{"compound": "CoMgRh₂", "space_group": "Fm-3m", "system": "double counting: fixed, bands: r2scan, kelvin: 600", "method": "r2SCAN+DMFT at 600 K with a fixed double counting", "magnetic-ion PDOS normalized to the total DOS at the poorer DMFT gap edge (0 when the gap is absent or determined by a wide band) [%]": 0.00}
{"compound": "amorphous Nb2O5", "system": "Zr on Nb's site, mean over sites, Fermi level at the valence band's top, against ω-Zr and bcc Nb", "method": "r2SCAN", "remark": "the same calculation in HSE06 failed its lab check; a learned potential made the glass", "E_form for charge state 0 [eV]": 0.25, "E_form for charge state -1 [eV]": 0.71, "E_form for charge state -2 [eV]": 3.86}
{"compound": "MgS (100)/Ba₂NF (10-14) stack", "method": "r2SCAN+rVV10 with HSE06 band edges", "E_v(MgS) - E_v(Ba₂NF) [eV]": -1.69, "E_c(MgS) - E_c(Ba₂NF) [eV]": 0.31}
{"compound": "Ir3InAl2", "space_group": "P4/mmm", "method": "PET-OMat-S (machine-learned potential)", "ΔE_f [eV per atom]": -0.65}
{"compound": "Rh₂ScTi", "space_group": "P4/mmm", "method": "r2SCAN", "shear modulus of elasticity [GPa]": 57.4, "Young's modulus E [GPa]": 154, "Poisson's ratio (μ)": 0.35, "D_calc [g/cm^3]": 7.89, "bulk modulus of elasticity [GPa]": 167, "universal elastic anisotropy (A_U)": 0.25}
{"compound": "wurtzite ZnO", "space_group": "P63mc", "system": "O vacancy", "method": "PBE0", "metastable (2+/+) level relative to the valence band maximum [eV]": 2.27, "metastable (+/0) level relative to the valence band maximum [eV]": 1.73}
{"compound": "ScNiZn11", "space_group": "C2/m", "method": "r2SCAN", "Ni quadrupolar coupling magnitude [MHz]": 4.54, "highest NQR transition frequency for Ni [MHz]": 2.28}
{"compound": "Y3Au2Zn4", "space_group": "C2/m", "method": "r2SCAN", "unscreened Drude plasma frequency ħω_p [eV]": 4.62, "minimum unscreened plasma energy over polarizations [eV]": 4.03, "first (lowest) plasmon energy [eV]": 12.81, "plasmonic FOM (−Re ε/Im ε) at 633 nm": 0.77, "solar energy absorption of an opaque layer [%]": 35, "T_lum (film thickness 10 nm) [%]": 41}
{"compound": "BaNb₂O₄", "space_group": "Cmm2", "method": "HSE06 with spin-orbit coupling", "computed electronic band gap [eV]": 1.35}
{"compound": "PaOs", "space_group": "Pm-3m", "method": "r2SCAN", "D_calc [g/cm^3]": 17.30, "cohesive energy (E_coh) [eV per atom]": 7.40, "density of states at the Fermi energy [per eV per atom]": 1.483}
{"compound": "NbW4Mo5", "space_group": "P4/mmm", "method": "vdW-DF2", "remark": "doubtful", "N(E) within ~0.2 eV of E_F [states/eV per atom]": 0.604}
{"compound": "CaMg3Se4", "space_group": "Cm", "system": "-2.4% uniaxial strain along [010]", "method": "PBEsol", "E_strain [meV/atom]": 1.659, "stress along the uniaxial loading direction (positive for tension) [GPa]": -0.793}